compound & space group & method & result \\
\hline
VRh3 & Pm-3m & MACE-MPA-0 (machine-learned potential) & unit cell volume (Z = 1) 55.72 Å³ \\
PaZrC2 & R-3m & r²SCAN & cell volume V (hexagonal axes) 178.4 Å³; number of formula units Z 3; volume per atom 14.87 Å³ \\
Cd$_{4}$TeSe$_{3}$ & #160 & r2SCAN+rVV10 & volume of the conventional unit cell (hexagonal axes) 716.9 Å³; number of formula units Z 3 \\
MnBr$_{3}$ (manganese(III) bromide) & #146 & r2SCAN+rVV10 & volume of the conventional unit cell (hexagonal axes, 24 atoms) 650.4 Å³ \\